zirconium indium nitride (Zr3InN4) (Pm-3m)
functional: PBEsol
transverse speed of sound in a polycrystal: 3.878 km/s
elastic Debye temperature: 560.4 K

B1 La1 N1 V1 (P4/nmm)
functional: PBEsol
transverse speed of sound in a polycrystal: 3.235 km/s
elastic Debye temperature: 449.1 K

Mg2Bi3SbO12 (Cmm2)
functional: SevenNet-l3i5 (machine-learned potential)
transverse speed of sound in a polycrystal: 2.882 km/s
elastic Debye temperature: 407.6 K

scandium titanium boride (Sc2TiB6) (R-3m)
functional: PET-OMAD-S (machine-learned potential)
transverse speed of sound in a polycrystal: 7.073 km/s
elastic Debye temperature: 1097 K